Calculated properties

r2SCAN meta-GGA predicts that Hf2Pd2Ag2InAl (space group P-4m2) has an energy above hull of 73 meV/atom, a cohesive energy of 4.53 eV/atom, a states at Fermi level of 0.36 per eV per atom, an unenhanced Sommerfeld coefficient of 6.72 mJ/(mol K²), a density of 10.98 g/cm³ and a formation energy with spin-orbit coupling of -0.444 eV/atom.

r²SCAN+rVV10 predicts that glassy Ge34Ga24Se42 (remark: a learned potential made the glass) has a vibrational entropy at 300 K of 4.50 k_B per atom and a zero-point energy of 28.7 meV/atom.

r²SCAN+rVV10 gives Sr2CaBiN (space group P4/mmm) an isochoric heat capacity (50 K) of 48.5 J/(mol K), an isochoric heat capacity (100 K) of 83.5 J/(mol K), an isochoric heat capacity (200 K) of 109.0 J/(mol K), an isochoric heat capacity (298 K) of 116.5 J/(mol K), an isochoric heat capacity (600 K) of 122.5 J/(mol K) and an isochoric heat capacity (1000 K) of 124.0 J/(mol K).

r2SCAN meta-GGA gives γ2-AuZn3 an energy above hull of 0.0 meV/atom, a cohesive energy of 2.14 eV/atom, a states at Fermi level of 0.25 per eV per atom, an unenhanced Sommerfeld coefficient of 2.32 mJ/(mol K²), a density of 10.79 g/cm³ and a formation energy with spin-orbit coupling of -0.197 eV/atom. In the lab, it shows a formation enthalpy of -93.8 kJ/mol (298 K).

r²SCAN, harmonic, at constant volume predicts that Ti3O3N2 (space group Cmcm) has a harmonic heat capacity at 298 K by r2SCAN of 143.2 J/(mol K).

r2SCAN meta-GGA predicts that Sc4AuZnGa2 (space group R-3m) has an energy above hull of 22 meV/atom, a cohesive energy of 3.99 eV/atom, a states at Fermi level of 0.59 per eV per atom, an unenhanced Sommerfeld coefficient of 11.04 mJ/(mol K²), a density of 6.40 g/cm³ and a formation energy with spin-orbit coupling of -0.662 eV/atom.

r2SCAN meta-GGA gives V2MoIr (space group P4/mmm) an energy above hull of 59 meV/atom, a cohesive energy of 5.90 eV/atom, a states at Fermi level of 0.99 per eV per atom, an unenhanced Sommerfeld coefficient of 9.32 mJ/(mol K²), a density of 11.58 g/cm³ and a formation energy with spin-orbit coupling of -0.377 eV/atom.

r2SCAN meta-GGA predicts that La2Pd4Al5 (space group Fmmm) has an energy above hull of 32 meV/atom, a cohesive energy of 4.69 eV/atom, a states at Fermi level of 0.37 per eV per atom, an unenhanced Sommerfeld coefficient of 9.7 mJ/(mol K²) and a density of 6.50 g/cm³.

r2SCAN meta-GGA gives TaVPd6 (space group P4/mmm) an energy above hull of 4 meV/atom, a cohesive energy of 5.04 eV/atom, a states at Fermi level of 0.34 per eV per atom, an unenhanced Sommerfeld coefficient of 6.32 mJ/(mol K²), a density of 12 g/cm³ and a formation energy with spin-orbit coupling of -0.386 eV/atom.

DFT (PBEsol) predicts that InB4P4Sb (space group Imm2) has a lowest optical phonon at the zone centre (negative if imaginary) of 61.69 cm⁻¹, a mean linear thermal expansion coefficient at 300 K of 1.937 10⁻⁶/K, a mean Grüneisen parameter at 300 K of 0.361, a heat capacity at constant pressure at 300 K of 180.7 J/(mol K) and an entropy at 298.15 K of 186.6 J/(mol K).

PBEsol+DMFT predicts that ScNiGa5 (space group P4/mmm) has an electronic heat capacity coefficient γ of 6.027 mJ/(mol K²).

r²SCAN+rVV10 gives Ba4O3 (space group P-43m) an isochoric heat capacity (50 K) of 67.9 J/(mol K), an isochoric heat capacity (100 K) of 113.4 J/(mol K), an isochoric heat capacity (200 K) of 151.2 J/(mol K), an isochoric heat capacity (298 K) of 163.1 J/(mol K), an isochoric heat capacity (600 K) of 171.5 J/(mol K) and an isochoric heat capacity (1000 K) of 173.6 J/(mol K).